First-principles data

orthorhombic Y2Pd3Ge4 (space group #64)
functional: r2SCAN meta-GGA
intraband plasma frequency: 3.40 eV
v_F,rms: 4.45 ×10⁵ m/s
product of resistivity and mean free path: 20.0 ×10⁻¹⁶ Ω m²
minimum plasma frequency: 3.17 eV
ω_p,max: 3.57 eV
product of bulk resistivity and mean free path (ρ_0λ) along the optimal axis: 17.5 ×10⁻¹⁶ Ω m²

orthorhombic NbVMo2Pt8 (space group #69)
functional: DFT-LDA
density of states N(E) averaged over approximately E_F ± 0.4 eV: 0.641 states/eV per atom

rhombohedral BeCd2ZnS4 (space group #160)
functional: PET-OMAD-S+D3(BJ) (machine-learned potential)
formation energy per atom: -0.75 eV atom⁻¹

κ-Hf9W4Fe
functional: r2SCAN meta-GGA
second-order elastic constant C11: 216 GPa
second-order elastic constant C12: 101 GPa
second-order elastic constant C13: 113 GPa
second-order elastic constant C33: 220 GPa
second-order elastic constant C44: 55.6 GPa